{"formula": "FH5K3Sc", "sg": "P1", "xc": "r2SCAN", "unit cell volume (Z = 1) [Å³]": 179.0}
{"formula": "AlZnZr2", "sg": "I4/mmm", "xc": "PBEsol", "unit cell volume (Z = 2) [Å³]": 146.1, "volume per atom [Å³]": 18.27}
{"formula": "titanium monosilicide (TiSi)", "sg": "Cmmm", "xc": "PBE", "cell volume [Å³]": 58.32, "number of formula units Z": 2}
{"formula": "AsLa2N2Ni4P", "sg": "Amm2", "xc": "PBEsol", "conventional cell volume (20 atoms) [Å³]": 275.9}